First-principles data

Task: estimate the r²SCAN result for PbMo6S8 (R-3).
Answer: unit cell volume (hexagonal axes) 864.0 Å³ and number of formula units Z 3

Q: What does r²SCAN give for NiAl3SiN5 (Pbam)?
A: The unit cell volume is 418.0 Å³, the number of atoms in the cell is 40 and the volume per atom is 10.45 Å³.

Q: What does r²SCAN give for CoPt2Cu (P4/mmm)?
A: The unit cell volume (4 atoms) is 53.56 Å³.

Task: estimate the HSE03 result for YSAt (P21/m).
Answer: unit-cell volume 232.8 Å³, number of formula units Z 2 and volume per atom 38.80 Å³

Q: What does r2SCAN+D4 give for Rb2Cd2F4BrCl (I4mm)?
A: The unit cell volume is 467.6 Å³, the number of formula units Z is 2 and the volume per atom is 23.38 Å³.

Task: estimate the HSE06 result for NiCu3 (Pm-3m).
Answer: cell volume (4 atoms) 46.09 Å³

Task: estimate the r²SCAN result for La5Ru (C2/m).
Answer: cell volume V (Z = 2) 397.9 Å³ and volume per atom 33.16 Å³

Task: estimate the PBEsol+D3 result for InSe (R-3m).
Answer: cell volume V (hexagonal axes) 337.0 Å³, number of atoms in the cell 12 and volume per atom 28.08 Å³